{"compound": "Na2Se·5H2O", "space_group": "Cmcm", "method": "HSE06 hybrid DFT", "theoretical energy band gap of an isolated layer [eV]": 2.96}
{"compound": "Mo2InGaO8", "space_group": "Imm2", "method": "MACE-MPA-0 (machine-learned potential)", "atomic volume [Å^3/atom]": 11.9}
{"compound": "P63/mmc Sr(0001) on P-62m Pd2Si(0001)", "method": "r2SCAN+rVV10", "ideal work of separation (W_sep) [J m-2]": 2.13, "shortest interatomic distance across the interface [Å]": 2.89, "work function of Sr minus that of Pd2Si [eV]": -1.82}
{"compound": "P-43m Cu3VS4(100) on Fm-3m KI(100)", "method": "r2SCAN+rVV10", "shortest interatomic distance across the interface [Å]": 2.47}
{"compound": "Sm4N2S3", "space_group": "C2/m", "method": "r2SCAN meta-GGA", "hole effective mass mh* at 10° from the (001) normal [m0]": 0.39, "hole effective mass along [010] [m0]": 1.3, "effective mass of holes at 10° to the a-axis [m0]": 4.2}
{"compound": "Cu3Sc", "space_group": "I4/mmm", "method": "vdW-DF-cx", "density of electronic states g(E) within roughly 0.2 eV on either side of the Fermi level [states/eV per atom]": 0.468, "mean Fermi velocity ⟨vF⟩ [10⁵ m/s]": 4.964}
{"compound": "CrV3S6", "space_group": "P1", "method": "r2SCAN meta-GGA", "saturation magnetisation μ_0M_s [T]": 0.61, "Fermi-level spin polarization [%]": 100}
{"compound": "Bi2Sr2O2S3", "space_group": "C2/m", "system": "La dopant on a Sr site, optimal growth conditions for forming the defect", "method": "r2SCAN with HSE06 band edges", "energy of formation for net charge +1 with the electron chemical potential at the VBM [eV]": -0.86, "energy of formation for net charge -1 with the electron chemical potential at the VBM [eV]": 2.85}
{"compound": "Mn5Fe4Ge2Se5", "space_group": "I4/mmm", "method": "r2SCAN meta-GGA", "remark": "the magnetic order is undecided", "magnetization M [μB/atom]": 0.94}
{"compound": "Al2CO", "space_group": "P-4m2", "system": "(001) in-plane biaxial strain of -1%", "method": "TM", "theoretical minimum direct band gap [eV]": 1.241}
{"compound": "Ti6Co5Rh", "space_group": "Immm", "method": "r2SCAN meta-GGA", "density of states at the Fermi energy [per eV per atom]": 0.64}
{"compound": "GaZn2AgS4", "space_group": "I-42m", "method": "GW (G0W0@r2SCAN)", "theoretical direct band gap [eV]": 2.93, "Z_VBM": 0.77, "CBM quasiparticle weight Z": 0.81, "theoretical energy gap including spin-orbit interaction [eV]": 2.92, "theoretical Eg^dir (with SOC) [eV]": 2.92}
{"compound": "film of Hf3Si2 on Ga2AsP (110)", "method": "r2SCAN with HSE06 band edges", "remark": "this method failed a lab check: a barrier's change between two contacts on one III–V crystal; this method failed a lab check: a barrier's change between two nitrides or other such compounds on Si or Ge", "Schottky barrier to the conduction band [eV]": 0.91, "Schottky barrier to the valence band [eV]": 0.90}
{"compound": "Al12Zn4GeN2O27", "space_group": "P-1", "method": "r2SCAN+rVV10", "formation enthalpy [eV/atom]": -2.60}
{"compound": "alpha-S", "space_group": "Fddd", "method": "r2SCAN+rVV10", "formation enthalpy [eV/atom]": 0.00, "measured": "S (β (monoclinic), P21/c): formation enthalpy 0.3 kJ/mol"}
{"compound": "NaBO2", "space_group": "R-3c", "method": "r2SCANh", "theoretical electronic band gap [eV]": 5.81}